Simulation summary

GaSe/HfS2 vdW heterojunction by r2SCAN+rVV10 with HSE06 band edges (remark: this method failed a lab check: barrier for holes) => hole barrier from the lower sheet into the upper -0.533 eV
MoSi2N4/SnS vdW heterojunction by r2SCAN+rVV10 with HSE06 band edges (remark: this method failed a lab check: barrier for holes) => hole barrier from the lower sheet into the upper 0.981 eV
MoSi2N4/GeSe vdW heterojunction by r2SCAN+rVV10 with HSE06 band edges (remark: this method failed a lab check: barrier for holes) => hole barrier from the lower sheet into the upper 1.046 eV
Mo0.75W0.25Te2/WTeS vdW heterojunction by r2SCAN+rVV10 with HSE06 band edges (remark: this method failed a lab check: barrier for holes) => hole barrier from the lower sheet into the upper -0.946 eV
Mo0.25W0.75Te2 on WSe2 by r2SCAN+rVV10 with HSE06 band edges (remark: this method failed a lab check: barrier for holes) => hole barrier from the lower sheet into the upper -0.382 eV
Mo0.5W0.5Se2/WSeTe vdW heterojunction by r2SCAN+rVV10 with HSE06 band edges (remark: this method failed a lab check: barrier for holes) => hole barrier from the lower sheet into the upper 0.718 eV
MoSTe on ZrSeS by r2SCAN+rVV10 with HSE06 band edges (remark: unreliable, as it has next to no gap; this method failed a lab check: barrier for holes) => hole barrier from the lower sheet into the upper -1.08 eV
MgAl2Se4/MoSSe vdW heterojunction by r2SCAN+rVV10 with HSE06 band edges (remark: this method failed a lab check: barrier for holes) => hole barrier from the lower sheet into the upper -0.184 eV